crystal	symmetry	theory	remark	magnetic moment [μB/formula unit]
YFe6Si6	P6/mmm, No. 191	r2SCAN	other calculations of this phase find no net moment	12.07
LaAlTeO6	P-31c, No. 163	HSE06	-	0.00
Cu3O4	P21/c	PBE	-	0.73
MnPa2SeS4	C2/m	r2SCAN	-	0.00
SrLaTiO4	Aem2	r2SCAN+U	-	1.00
U2Rh2Ga	P4/mbm	r2SCAN	another spin order may be lower	3.87
hafnium disulfide	P63mc, No. 186	vdW-DF-cx	-	0.00
FeCr3S6	P-1	r2SCAN	-	4.0